First-principles data

According to r2SCAN meta-GGA, CaP$_{2}$Si (space group P2$_{1}$2$_{1}$2$_{1}$) has a density ρ of 2.52 g/cc and a cohesive energy (E$_{coh}$) of 4.20 eV/atom. At the r²SCAN+rVV10 level, CrLiTe$_{2}$ (space group P$\bar{3}$m1) shows a density ρ of 5.65 g/cc, a ΔE vs. competing phases of -20 meV per atom and a cohesive energy (E$_{coh}$) of 3.34 eV/atom. According to r2SCAN meta-GGA, AuH$_{3}$Mg$_{3}$Pd$_{2}$ (space group Pmmm) has a density ρ of 7.33 g/cc, a cohesive energy (E$_{coh}$) of 3.06 eV/atom and a density of states at the Fermi level of 0.189 per eV per atom. According to r2SCAN meta-GGA, Ir$_{2}$ScZn (space group Fm$\bar{3}$m) has a density ρ of 13.67 g/cc, a ΔE vs. competing phases of 53 meV per atom, a cohesive energy (E$_{coh}$) of 5.60 eV/atom and a density of states at the Fermi level of 0.46 per eV per atom. At the r2SCAN meta-GGA level, Mn$_{2}$Sc (space group P6$_{3}$/mmc) shows a density ρ of 5.04 g/cc and a cohesive energy (E$_{coh}$) of 3.61 eV/atom. At the r2SCAN meta-GGA level, GaTeY (space group P$\bar{3}$m1) shows a density ρ of 5.36 g/cc, a cohesive energy (E$_{coh}$) of 4.09 eV/atom and a density of states at the Fermi level of 0.197 per eV per atom. At the DFT (PBEsol) level, Rh$_{7}$Sc$_{4}$Si$_{6}$ (space group Im$\bar{3}$m) shows a density ρ of 7.06 g/cc and a density of states at the Fermi level of 0.50 per eV per atom. At the r²SCAN+rVV10 level, GaLaSe$_{2}$ (space group R$\bar{3}$m) shows a density ρ of 5.23 g/cc, a ΔE vs. competing phases of 210 meV per atom and a cohesive energy (E$_{coh}$) of 4.60 eV/atom. At the r²SCAN+rVV10 level, Br$_{2}$Mg (space group Ibam) (spin-unpolarized) shows a density ρ of 3.22 g/cc and a cohesive energy (E$_{coh}$) of 3.17 eV/atom. Measurements on Br2Mg (P-3m1) find a cohesive energy of 222.9 kcal/mol. Measurements on Br2Mg (trigonal, P-3m1) find a density of 3.72 g/cm³. At the r²SCAN+rVV10 level, CuFeSe$_{2}$ (space group R3m) shows a density ρ of 5.59 g/cc, a cohesive energy (E$_{coh}$) of 3.92 eV/atom and a density of states at the Fermi level of 0.135 per eV per atom. Experimentally, CuFeSe2 (eskebornite, Pm-3m) has a density of 5.35 g/cm³ (directly measured). According to r²SCAN+rVV10, BrCl$_{5}$Rb$_{3}$Sb (space group P1) (spin-unpolarized) has a density ρ of 3.06 g/cc and a cohesive energy (E$_{coh}$) of 3.08 eV/atom. According to r2SCAN meta-GGA, Mn2ZnGe (space group I4/mmm) has a density ρ of 7.32 g/cc, a cohesive energy (E$_{coh}$) of 3.08 eV/atom and a density of states at the Fermi level of 0.36 per eV per atom. At the r2SCAN meta-GGA level, BaF$_{6}$KSc (space group P3) shows a density ρ of 4.12 g/cc, a ΔE vs. competing phases of 14 meV per atom and a cohesive energy (E$_{coh}$) of 5.35 eV/atom. According to DFT (PBE), B$_{2}$Be$_{2}$Cu$_{3}$S$_{7}$ (space group C2) (spin-unpolarized) has a density ρ of 3.63 g/cc, a cohesive energy (E$_{coh}$) of 4.24 eV/atom and a density of states at the Fermi level of 0.58 per eV per atom. According to r2SCAN meta-GGA, ClF$_{5}$ (space group P4/n) has a density ρ of 2.42 g/cc, a ΔE vs. competing phases of -199 meV per atom and a cohesive energy (E$_{coh}$) of 1.61 eV/atom. At the r²SCAN+rVV10 level, Br$_{3}$OW (space group C2/m) shows a density ρ of 5.86 g/cc, a ΔE vs. competing phases of -15 meV per atom and a cohesive energy (E$_{coh}$) of 4.22 eV/atom. Experimentally, Br3OW (phase not stated) has a density of 5.87 g/cm³.